DFT results

orthorhombic cesium silver magnesium iodide CsAgMgI$_{4}$ (I222) / r2SCAN+rVV10 / net moment 0.00 μB/formula unit
tetragonal Fe2 K2 O6 Si1 (P4$_{3}$) / r2SCAN+U / net moment 0.00 μB/formula unit
tetragonal barium lanthanum iron oxide BaLaFe$_{2}$O$_{5}$ (P4/mmm) / GGA-PBEsol (remark: other calculations of this phase find no net moment) / net moment 7.12 μB/formula unit
Ti3VC4 (R-3m) / r²SCAN / net moment 0.00 μB/formula unit
triclinic H1 In2 K5 Li1 N1 S5 (P$\bar{1}$) / r2SCAN+rVV10 / net moment 0.00 μB/formula unit
tetragonal U-Au-Cd compound UAu$_{4}$Cd$_{2}$ (I4/mmm) / r²SCAN / net moment 0.00 μB/formula unit
H4NiO2BrCl (Cm) / MS2 (remark: another spin order may be lower) / net moment 2.00 μB/formula unit
tetragonal Sb1 Te4 Y1 (P4/nmm) / LDA / net moment 0.00 μB/formula unit
orthorhombic Rh-Cu-Ag compound RhCuAg$_{4}$ (Pmmm) / BLYP / net moment 0.40 μB/formula unit
MnTe (P63/mmc) / LDA (remark: not the ground state) / net moment 3.35 μB/formula unit
tetragonal hafnium cobalt nickel silicide Hf$_{2}$Co$_{3}$NiSi$_{4}$ (P$\bar{4}$m2) / LDA / net moment 0.00 μB/formula unit
rhombohedral dysprosium gold aluminum silicide Dy$_{2}$AuAl$_{6}$Si$_{4}$ (R$\bar{3}$m) / r²SCAN (remark: 4f moments left out) / net moment 0.00 μB/formula unit
CdI2-type cobalt bromide / LDA+U (remark: other calculations of this phase find no net moment) / net moment 3.0 μB/formula unit
rhombohedral silver chromium telluride AgCrTe$_{2}$ (R3m) / r2SCAN+rVV10 / net moment 0.00 μB/formula unit
monoclinic chromium gold telluride CrAuTe$_{4}$ (P2/m) / GGA-PBEsol (remark: not the ground state) / net moment 2.77 μB/formula unit
Co2Au6Ni (Fmmm) / N12 (remark: another spin order may be lower) / net moment 3.66 μB/formula unit
cubic Ta-W-Co compound Ta$_{2}$WCo (Fm$\bar{3}$m) / r2SCAN+SOC (remark: another spin order may be lower) / net moment 1.11 μB/formula unit
rhombohedral Ir4 K1 O24 Sr7 Ta4 (R3) / r²SCAN (remark: the magnetic order is undecided) / net moment 0.96 μB/formula unit
dolomite-type SrMg(CO$_{3}$)$_{2}$ / r²SCAN / net moment 0.00 μB/formula unit
orthorhombic Co2 Ge1 N1 Sr1 (Cmcm) / r²SCAN / net moment 0.00 μB/formula unit
orthorhombic Y-Mg-Pt compound YMg$_{2}$Pt (Cmcm) / r²SCAN / net moment 0.00 μB/formula unit
tetragonal Cr-Tc compound Cr$_{8}$Tc (I4/mmm) / r²SCAN / net moment 0.00 μB/formula unit
rhombohedral N4 S1 Sc5 (R$\bar{3}$m) / r²SCAN / net moment 0.00 μB/formula unit
trigonal lithium thallium chromium chloride LiTl$_{3}$Cr$_{2}$Cl$_{9}$ (P$\bar{3}$m1) / r2SCAN+U / net moment 7.00 μB/formula unit
WCl4 (C2/m) / GGA-PBEsol / net moment 0.00 μB/formula unit
tetragonal magnesium cerium neodymium silicide Mg$_{4}$CeNdSi$_{4}$ (I4/mmm) / MS-PBEl (remark: another spin order may be lower) / net moment 4.15 μB/formula unit
Heusler Ni2HfAl (Fm-3m) / r²SCAN / net moment 0.00 μB/formula unit
cubic yttrium carbide Y$_{4}$C$_{3}$ (I$\bar{4}$3d) / r²SCAN / net moment 0.00 μB/formula unit
hexagonal Mn-Au compound Mn$_{2}$Au (P6$_{2}$22) / r²SCAN / net moment 0.00 μB/formula unit
Li2CeCu2Si2 (R-3m) / r2SCAN+rVV10 / net moment 0.00 μB/formula unit
orthorhombic Co-Pt compound CoPt$_{5}$ (Amm2) / HSE (remark: other calculations of this phase find no net moment) / net moment 4.07 μB/formula unit
tetragonal Li-Y-Ni compound LiY$_{2}$Ni$_{2}$ (P4/mbm) / r2SCAN+rVV10 / net moment 0.00 μB/formula unit